{"formula": "CaLa2Mg3", "sg": "P4/mmm, tetragonal", "xc": "r2SCAN meta-GGA", "imaginary part of the interband dielectric function at 3 eV": 8.9, "imaginary part of the interband dielectric function at 5 eV": 3.8}
{"formula": "ordered Hf0.5Ti0.5P", "sg": "P-3m1, trigonal", "xc": "r2SCAN meta-GGA", "imaginary part of the interband dielectric function at 0.5 eV": 47, "imaginary part of the interband dielectric function at 0.75 eV": 42, "imaginary part of the interband dielectric function at 1 eV": 37, "imaginary part of the interband dielectric function at 1.25 eV": 31, "imaginary part of the interband dielectric function at 1.5 eV": 29, "imaginary part of the interband dielectric function at 2 eV": 17}
{"formula": "La3Si2O", "sg": "C2/c, monoclinic", "xc": "r2SCAN meta-GGA", "imaginary part of the interband dielectric function at 3 eV": 11, "imaginary part of the interband dielectric function at 5 eV": 6.0}
{"formula": "ordered Hf0.5Ti0.5W7", "sg": "Cmmm, orthorhombic", "xc": "r2SCAN meta-GGA", "imaginary part of the interband dielectric function at 3 eV": 19, "imaginary part of the interband dielectric function at 5 eV": 19}
{"formula": "Ca2Ni4ZnSn3", "sg": "P-4m2, tetragonal", "xc": "r2SCAN meta-GGA", "imaginary part of the interband dielectric function at 0.5 eV": 76, "imaginary part of the interband dielectric function at 0.75 eV": 39, "imaginary part of the interband dielectric function at 1 eV": 26, "imaginary part of the interband dielectric function at 1.25 eV": 17, "imaginary part of the interband dielectric function at 1.5 eV": 16, "imaginary part of the interband dielectric function at 2 eV": 11}
{"formula": "TiPt7", "sg": "I4/mmm", "xc": "r2SCAN meta-GGA", "imaginary part of the interband dielectric function at 0.5 eV": 105, "imaginary part of the interband dielectric function at 0.75 eV": 97, "imaginary part of the interband dielectric function at 1 eV": 72, "imaginary part of the interband dielectric function at 1.25 eV": 60, "imaginary part of the interband dielectric function at 1.5 eV": 54, "imaginary part of the interband dielectric function at 2 eV": 31}
{"formula": "Sr2AgIn6", "sg": "C2/m", "xc": "r2SCAN meta-GGA", "imaginary part of the interband dielectric function at 3 eV": 11, "imaginary part of the interband dielectric function at 5 eV": 3.1}
{"formula": "Sc6Ni2Ga", "sg": "Immm, orthorhombic", "xc": "r2SCAN meta-GGA", "imaginary part of the interband dielectric function at 3 eV": 12, "imaginary part of the interband dielectric function at 5 eV": 6.9}
{"formula": "Ca2Au17", "sg": "R-3m, rhombohedral", "xc": "r2SCAN meta-GGA", "imaginary part of the interband dielectric function at 3 eV": 9.4, "imaginary part of the interband dielectric function at 5 eV": 5.2}
{"formula": "Th (thorium)", "sg": "Fm-3m, cubic", "xc": "r2SCAN meta-GGA", "imaginary part of the interband dielectric function at 0.5 eV": 65, "imaginary part of the interband dielectric function at 0.75 eV": 53, "imaginary part of the interband dielectric function at 1 eV": 67, "imaginary part of the interband dielectric function at 1.25 eV": 78, "imaginary part of the interband dielectric function at 1.5 eV": 47, "imaginary part of the interband dielectric function at 2 eV": 35}
{"formula": "LaSc2Mg", "sg": "P4mm, tetragonal", "xc": "r2SCAN meta-GGA", "imaginary part of the interband dielectric function at 0.5 eV": 81, "imaginary part of the interband dielectric function at 0.75 eV": 53, "imaginary part of the interband dielectric function at 1 eV": 44, "imaginary part of the interband dielectric function at 1.25 eV": 30, "imaginary part of the interband dielectric function at 1.5 eV": 25, "imaginary part of the interband dielectric function at 2 eV": 17}
{"formula": "BaCaPdAu", "sg": "R3m, rhombohedral", "xc": "r2SCAN meta-GGA", "imaginary part of the interband dielectric function at 0.5 eV": 23, "imaginary part of the interband dielectric function at 0.75 eV": 23, "imaginary part of the interband dielectric function at 1 eV": 21, "imaginary part of the interband dielectric function at 1.25 eV": 16, "imaginary part of the interband dielectric function at 1.5 eV": 21, "imaginary part of the interband dielectric function at 2 eV": 11}